{"compound": "MgSrSi", "space_group": "#62", "system": "La-for-Sr substitution (LaSr)", "method": "HSE06", "(+/0) charge transition level above the VBM [eV]": 0.35, "(+/0) charge transition level below the CBM [eV]": 0.00}